Compound & Functional & Work of interfacial separation [J/m^2] & Shortest interatomic distance across the interface [Å] \\
\hline
tetragonal InGaP$_2$(001) [zincblende (100)] with a cubic C(100) overlayer & r²SCAN+rVV10 & 3.44 & 1.90 \\